Computed values

With PBEsol+DMFT, we obtain for a neutral iodine-site vacancy (V_I) in rhombohedral Mo3Se3I [R-3, No. 148] (28 atoms/cell) a largest lasting moment of a d shell in the paramagnet of 0.272 μB and a largest instantaneous moment of a d shell of 1.738 μB. With PBEsol+DMFT, we obtain for tetragonal Rh2AgCu3 [P4/mmm, No. 123] a largest lasting moment of a d shell in the paramagnet of 0.277 μB, a largest instantaneous moment of a d shell of 1.217 μB and a mass enhancement of the quasiparticles of 1.295. Calculations on tetragonal MnZn3Te4 [P-42m, No. 111] with PBEsol+DMFT yield a largest lasting moment of a d shell in the paramagnet of 4.768 μB and a largest instantaneous moment of a d shell of 4.794 μB. With PBEsol+DMFT, we obtain for magnesium incorporated on the manganese sublattice (Mg_Mn) in cubic MnCo2Sn [Fm-3m, No. 225] (1/8 substitution) a largest lasting moment of a d shell in the paramagnet of 3.594 μB and a largest instantaneous moment of a d shell of 3.738 μB. Calculations on CoNiP [P4/nmm] with PBEsol+DMFT yield a largest lasting moment of a d shell in the paramagnet of 0.057 μB, a largest instantaneous moment of a d shell of 1.356 μB and a mass enhancement of the quasiparticles of 1.328. Calculations on palladium incorporated on the tin sublattice (Pd_Sn) in hexagonal Ti2Sn [P6_3/mmc, No. 194] (doped with 25% palladium) with PBEsol+DMFT yield a largest lasting moment of a d shell in the paramagnet of 0.617 μB and a largest instantaneous moment of a d shell of 1.755 μB. With PBEsol+DMFT, we obtain for the (10-10) surface of NbMo2 [P-3m1] (7.8 Å film) a largest lasting moment of a d shell in the paramagnet of 0.144 μB, a largest instantaneous moment of a d shell of 1.819 μB and a mass enhancement of the quasiparticles of 1.122. With PBEsol+DMFT, we obtain for B2 NiAl [Pm-3m, No. 221] a largest lasting moment of a d shell in the paramagnet of 0.028 μB, a largest instantaneous moment of a d shell of 0.929 μB and a mass enhancement of the quasiparticles of 1.155.